crystal  symmetry  method  result
ZnPdLa  Pnma  r²SCAN  elastic constant (C11) 90.5 GPa; elastic constant (C12) 63.8 GPa; elastic constant (C13) 54.9 GPa; elastic constant (C22) 107 GPa; elastic constant (C23) 88.8 GPa; elastic constant (C33) 105 GPa
MnGeF4  C2/c  HSE06+BSE  binding energy of the lowest direct exciton 1.106 eV; energy of the lowest bright exciton 3.598 eV; refractive index at 589 nm with excitons 1.761